{"compound": "CaGa2", "space_group": "P63/mmc", "method": "r²SCAN", "G [GPa]": 48, "modulus of elasticity in tension [GPa]": 112}
{"compound": "Cd₂Sn₂AsP₃", "space_group": "C2", "system": "carbon at the phosphorus position (C_P), crystallographic site 2b, atomic coordinates (0, 0.75, 0.5)", "method": "HSE06", "(0/-) acceptor level above the valence band [eV]": 0.02, "(0/-) acceptor level below the conduction band [eV]": 0.94}
{"compound": "tongbaite (Cr₃C₂)", "method": "r²SCAN", "root-mean-square displacement of Cr along one axis at 0 K [angstrom]": 0.036, "root-mean-square displacement of C along one axis at 0 K [angstrom]": 0.054}
{"compound": "Cd (0001) on a HfO₂ (101) (tetragonal zirconia type) substrate", "method": "r²SCAN+rVV10 with HSE06 band edges", "Schottky barrier Φ_n [eV]": 1.93}
{"compound": "Sc3Cu4Zn2", "space_group": "C2/m", "method": "r²SCAN", "ω_p [eV]": 3.88, "Fermi velocity v_F (rms) [×10⁵ m/s]": 3.91, "interconnect figure of merit ρλ [×10⁻¹⁶ Ω m²]": 14.0, "smallest principal plasma frequency [eV]": 3.07, "ħω_p (max) [eV]": 4.50, "resistivity scaling figure of merit ρλ for the best axis [×10⁻¹⁶ Ω m²]": 10.6}
{"compound": "Sr₃Pd₂₀Si₆", "space_group": "Fm3̄m", "method": "r²SCAN", "ω_p [eV]": 3.03, "Fermi velocity v_F (rms) [×10⁵ m/s]": 4.14, "interconnect figure of merit ρλ [×10⁻¹⁶ Ω m²]": 23.5}
{"compound": "ScNbO₄", "space_group": "Pnc2", "method": "r²SCAN", "remark": "signs depend on the cell's orientation", "piezoelectric strain constant d15 [pC/N]": 5.1, "piezoelectric strain constant d24 [pC/N]": 35.8, "piezoelectric strain constant d31 [pC/N]": -0.1, "piezoelectric strain constant d32 [pC/N]": 0.9, "piezoelectric strain constant d33 [pC/N]": 5.1}
{"compound": "Sr2Au2Bi3", "space_group": "C2/m", "method": "r²SCAN+rVV10", "EFG V_zz (Sr) [×10²¹ V/m²]": 1.88, "η of the EFG at Sr": 0.14, "size of the Sr NMR quadrupolar coupling C_Q [MHz]": 13.9, "highest-frequency Sr NQR line [MHz]": 2.31}